DFT results

r2SCAN + SOC gives VRh2Si (I4/mmm) a Rh orbital moment for magnetization along the c axis of -0.001 μB, a Rh orbital moment for magnetization along the a axis of -0.003 μB and a V orbital moment for magnetization along the a axis of 0.003 μB.

r2SCAN+rVV10 gives a-Al–Ti–O (19.8 at.% Al, 16.8 at.% Ti and 63.4 at.% O) (remark: a learned potential made the glass; this method failed its lab check; its conductivities tend to be low) a kAF (T = 300 K) of 1.34 W m-1 K-1 and a 300 K thermal diffusivity of 0.521 mm²/s.

r²SCAN predicts that Al3Ho (R-3m) has a L* of 82, a CIELAB red-green coordinate a* of 0.00, a CIELAB yellow-blue coordinate b* of -3 and a chroma C* of 3.

r²SCAN gives Sc2Ni2Si3 (Cmcm) a mean imaginary part of the interband dielectric function from 800 to 2500 nm of 26.

r²SCAN gives HfFeMnN3 (Pmm2) a mean atomic volume of 11 Å³/atom.

r²SCAN predicts that PtRhRe6 (P-6m2) has an electronic density of states N(EF) with SO coupling of 0.51 per eV per atom.

r²SCAN gives Be2Ni (Fd-3m) a mean atomic volume of 8 Å³/atom.

r2SCAN+rVV10 gives Ag3NbS4 (P-43m) a maximum phonon frequency of 397 cm⁻¹, a highest zone-center longitudinal optical phonon frequency of 397 cm⁻¹, an arithmetic mean of the phonon frequencies of 189 cm⁻¹, a Debye temp. (from avg. phonon frequency) of 363 K, a largest gap in the vibrational density of states (VDOS) of 108 cm⁻¹ and a ZPE of 35.2 meV/atom.

r²SCAN gives CoCaC2 (Amm2) a formation energy of -0.1 eV per atom.

r2SCAN+rVV10 predicts that La8AsP3Te4 (R-3m) has a calculated electronic band gap Eg with SOC included of 0.00 eV.

r²SCAN predicts that Pb3Zr5Se (P6_3/mcm) has a length of lattice vector a of 8.713 angstrom and a unit cell dimension c of 6.120 angstrom.

r2SCAN+D3(BJ) gives an ultrathin sheet of Zr3Se4Te2 (C2/m) (1 layer) an energy of cleavage of 0.3 J/m².